Calculated properties

Formula & Space group & Theory & Remark & net magnetization [μ_B/atom] \\
\hline
Mg3Sb2 & P-3m1 & HSE & - & 0.0 \\
VSn3Zr12O32 & I-42m & r²SCAN & the magnetic order is undecided & 0.0 \\
Mg3WO6 & R-3 & r²SCAN & - & 0.0 \\
ScCu2YTe4 & P3m1 & r2SCAN+rVV10 & - & 0.0 \\
L10 PtMn & - & r²SCAN & - & 0.0 \\
PtMn5 & Cmmm & GGA-PBEsol & doubtful & 0.2 \\
Nb5Co3 & Cmmm & r²SCAN & - & 0.6 \\
TiCa2NaCl8 & P2/m & r2SCAN+U+rVV10 & - & 0.0 \\
UPaRb2Se4 & P2/m & r2SCAN+rVV10 & - & 0.0 \\
Bi2TlK2F10 & P2_1/c & r²SCAN & - & 0.0 \\
Na3Cu2SbO6 & C2/m & r²SCAN & - & 0.0 \\
FeCrVSi & F-43m & BLYP & - & 0.2 \\